compound	symmetry	functional	mean Bader charge (Mg) [e]	mean Bader charge (Mo) [e]	mean Bader charge (Ru) [e]
MgMoRu2	Fm-3m	r2SCAN	1.59	0.62	-1.11